VZrTiTe6 in Cm, +1.6% biaxial strain in the (001) plane, other dimensions held
functional: rVV10
mean density of states in a window of roughly ±0.2 eV centred on E_F: 0.655 states/eV per atom
spin polarization near the Fermi level: 62.00 %
largest atomic spin magnetic moment: 1.619 μ_B
total energy per atom referenced to zero strain: 3.626 meV atom⁻¹
direction-averaged in-plane stress σ_ip (positive for tension): 1.131 GPa

Bi2Hg in P-3m1
functional: r²SCAN
remark: doubtful: it relaxed to a cell whose proportions differ from the given one's by over 8%
mean density of states in a window of roughly ±0.2 eV centred on E_F: 0.247 states/eV per atom
mean Fermi speed: 6.669 10⁵ m/s

(100) SnSr2Sb2 surface in P4/mbm, 8.2 Å film
functional: PBEsol
mean density of states in a window of roughly ±0.2 eV centred on E_F: 0.497 states/eV per atom

delafossite PdCoO2 in R-3m, +0.8% biaxial strain in the (10-10) plane
functional: PBEsol
mean density of states in a window of roughly ±0.2 eV centred on E_F: 0.177 states/eV per atom
mean Fermi speed: 4.891 10⁵ m/s
total energy per atom referenced to zero strain: 1.846 meV atom⁻¹
direction-averaged in-plane stress σ_ip (positive for tension): 3.684 GPa